Calculated properties

Task: estimate the GAM result for CaInO6I in P312.
Answer: lowest ω_opt(Γ) (< 0 if imaginary) 101.1 cm-1, mean clamped-ion dielectric constant 3.455, direction-averaged n(0) 1.859 and birefringence (ne − no) -0.161